First-principles data

Calculations on NbRu4Al3 (Cmmm) (+1.6% biaxial strain in the (100) plane) with rMS-RPBEl yield an electronic DOS in a window of about ±0.2 eV centered on the Fermi energy of 0.459 states/eV per atom.